Calculated properties

We ran PET-OMat-S (machine-learned potential) on NiIrSr (Imma) (uniaxial strain ε = -1.6% along [100]) and found that its volume is 18.1 Å³/atom.

We ran r2SCAN+U on VO2 (Pnma) and found that its mean electron effective mass is 1.50 m_e.

When SnNa4KSb3 (P21/c) is calculated with r2SCAN+rVV10, the energy above hull is 3 meV/atom, the cohesive energy is 2.43 eV/atom, the density is 3.71 g/cm³ and the formation energy with spin-orbit coupling is -0.506 eV/atom.

We ran r2SCAN meta-GGA on silver zinc phosphate (I-4) and found that its energy above hull is 9 meV/atom, its cohesive energy is 4.52 eV/atom and its density is 4.49 g/cm³.